Calculated properties

We ran r²SCAN on IrBeSi (space group Pnma) and found that its unit cell volume is 143.6 Å³, its number of formula units Z is 4 and its volume per atom is 11.97 Å³.
When lead tin selenide (Pb₃SnSe₄) (space group P4/mmm, #123) is calculated with GFN1-xTB (tight binding), the unit cell volume is 200.0 Å³ and the number of atoms in the cell is 8.
We ran r2SCAN+rVV10 on diaboleite (Pb₂Cu(OH)₄Cl₂) and found that its unit cell volume is 185.9 Å³, its number of formula units Z is 1 and its volume per atom is 14.30 Å³.
When CsCl-type CsI (space group Pm-3m) is calculated with SCAN, the unit cell volume (2 atoms) is 97.40 Å³.
When magnesium gallium selenide (space group P-42m, #111) is calculated with r²SCAN, the unit cell volume (Z = 1) is 177.5 Å³.
When Ba₄SrH₄(CN₂)₃ (space group P4/mbm, #127) is calculated with HSEsol, the unit cell volume (36 atoms) is 595.8 Å³.
When NaBaHgSb (space group F-43m) is calculated with LDA, the unit cell volume is 477.4 Å³, the number of formula units Z is 4 and the volume per atom is 29.84 Å³.
When Mn3Fe2Cl12 (space group R-3) is calculated with r2SCAN+rVV10, the unit cell volume (hexagonal axes, 51 atoms) is 1074 Å³.
We ran PBEsol on intermetallic AgLa₂Y (space group P4mm, #99) and found that its unit cell volume is 115.1 Å³, its number of atoms in the cell is 4 and its volume per atom is 28.79 Å³.
We ran PET-OMat-S (machine-learned potential) on Cu₃AsS₄ (space group Pmm2, #25) and found that its unit cell volume is 150.9 Å³, its number of atoms in the cell is 8 and its volume per atom is 18.86 Å³.
We ran r²SCAN on Nb6AlSn (space group Pm-3) and found that its unit cell volume is 144.3 Å³ and its number of atoms in the cell is 8.
We ran PBE on zinc-blende BeS (space group F-43m) and found that its unit cell volume (8 atoms) is 116.0 Å³ and its volume per atom is 14.50 Å³.
We ran PBEsol on InGa2AsBi2 (space group I-4m2) and found that its unit cell volume (12 atoms) is 364.7 Å³ and its volume per atom is 30.39 Å³.
When cobalt copper oxide (CoCuO₄) (space group Cmmm, #65) is calculated with PBE (remark: doubtful), the unit cell volume is 117.1 Å³ and the number of formula units Z is 2.
We ran PET-OMAD-S (machine-learned potential) on SiO2 (space group P6222) and found that its unit cell volume is 124.7 Å³ and its number of formula units Z is 3.
When Ba2FeScO5 (space group P21/m) is calculated with r2SCAN+U, the unit cell volume (18 atoms) is 278.8 Å³.
We ran r²SCAN on tantalum tungsten silicide (Ta₂W₃Si₁₀) (space group C2/m, #12) and found that its unit cell volume (30 atoms) is 415.5 Å³.
When La₂SbO₂ (space group Cmce, #64) is calculated with r²SCAN, the unit cell volume (Z = 8) is 941.6 Å³.
We ran r²SCAN on intermetallic Pt₂Mg₃ (space group P-3m1, #164) and found that its unit cell volume (5 atoms) is 91.74 Å³.
We ran r2SCAN+rVV10 on intermetallic Y₁₀In₃Bi₃ (space group P-62m, #189) and found that its unit cell volume (Z = 1) is 462.7 Å³ and its volume per atom is 28.92 Å³.
We ran MACE-MPA-0 (machine-learned potential) on intermetallic Ni₂Mn (space group P-3m1, #164) (remark: not the ground state) and found that its unit cell volume (3 atoms) is 34.66 Å³.
When tetragonal spinel cobalt manganite is calculated with r2SCAN+U, the unit cell volume is 305.2 Å³ and the number of formula units Z is 4.
When sodium silver oxide (NaAgO) (space group F-43m, #216) is calculated with MACE-MPA-0 (machine-learned potential), the unit cell volume is 188.6 Å³ and the number of atoms in the cell is 12.
We ran PET-OMat-S (machine-learned potential) on potassium tantalum niobium oxide (K₂TaNbO₆) (space group P4/mmm, #123) and found that its unit cell volume (10 atoms) is 132.0 Å³ and its volume per atom is 13.20 Å³.
When tin germanide (SnGe) (space group R3m, #160) is calculated with GFN1-xTB (tight binding), the unit cell volume (hexagonal axes) is 684.1 Å³ and the number of formula units Z is 12.
We ran PBEsol on AgAuC2N2S2 (space group Cc) and found that its unit cell volume (Z = 4) is 585.2 Å³.
When Na2Ca3Al2F14 (space group I213) is calculated with r2SCAN+rVV10, the unit cell volume is 1045 Å³, the number of formula units Z is 4 and the volume per atom is 12.44 Å³.
When LaYMgO4 (space group P21/c) is calculated with r2SCAN+rVV10, the unit cell volume is 373.0 Å³ and the number of formula units Z is 4.
When silicon carbide (space group R3m, #160) is calculated with MACE-MPA-0 (machine-learned potential), the unit cell volume (hexagonal axes, Z = 12) is 256.6 Å³ and the volume per atom is 10.69 Å³.
We ran vdW-DF on niobium disulphide (space group P-3m1, #164) and found that its unit cell volume (3 atoms) is 64.03 Å³ and its volume per atom is 21.34 Å³.
When intermetallic SrAuZnGa₂ (space group I-4m2, #119) is calculated with rVV10, the unit cell volume (Z = 2) is 220.2 Å³.
When palladium gold germanide (PdAuGe₂) (space group Pmn2₁, #31) is calculated with PBE, the unit cell volume is 144.8 Å³ and the number of formula units Z is 2.